CoSn-type RhPb / DFT (r2SCAN) / unit cell volume: 125.7 Å³ / number of formula units Z: 3 / volume per atom: 20.95 Å³
Mg₁₅TiV₄O₂₀ in P1̄, triclinic / r²SCAN+U / unit cell volume: 763.2 Å³ / number of atoms in the cell: 80 / volume per atom: 9.540 Å³
LiPSe₂ in Cc, monoclinic / DFT (PBE) / unit cell volume (16 atoms): 352.4 Å³
ordered PbSe₀.₈Te₀.₂ in I4/mmm, tetragonal / hybrid DFT (HSE06) / unit cell volume: 609.8 Å³ / number of atoms in the cell: 20